DFT results

## dichromium pentoxide (C2/c)
HSE results
calculated band gap: 0.1 eV

## trimanganese dinitride (R-3c)
r²SCAN results
volume per atom: 11 Å^3/atom

## In0.5Ga0.5P/GaAs(001) interface
r²SCAN results
VBM of In0.5Ga0.5P relative to GaAs: -0.23 eV
CBM of In0.5Ga0.5P relative to GaAs: 0.20 eV

## GaIn (P21/m)
r²SCAN results
imaginary dielectric function ε_2 (interband only) at 0.5 eV: 69
imaginary dielectric function ε_2 (interband only) at 0.75 eV: 62
imaginary dielectric function ε_2 (interband only) at 1 eV: 51
imaginary dielectric function ε_2 (interband only) at 1.25 eV: 53
imaginary dielectric function ε_2 (interband only) at 1.5 eV: 54
imaginary dielectric function ε_2 (interband only) at 2 eV: 25

## HfxZr1−xS3 (x = 0.367) (P21/m), randomly mixed alloy
HSE results
calculated band gap with SOC: 1.96 eV
calculated direct gap E_g^dir: 2.04 eV
calculated bandgap bowing coefficient b: 0.05 eV

## Ca4P2Se (Pnma)
r²SCAN results
calculated density: 2.73 g/cm3
energy relative to the most stable decomposition products: 19 meV atom⁻¹
energy of cohesion: 4.12 eV/atom

## copper selenophosphate (Pmn21), electrons in the conduction band
HSE06 + spin-orbit coupling results
maximum PF/τ at 300 K: 8.8 ×10¹⁰ W/(m K² s)
maximum PF/τ at 600 K: 26 ×10¹⁰ W/(m K² s)
maximum PF/τ at 900 K: 42 ×10¹⁰ W/(m K² s)

## SrMo2P3O12 (P-1)
r2SCAN+U results
volume per atom: 14 Å^3/atom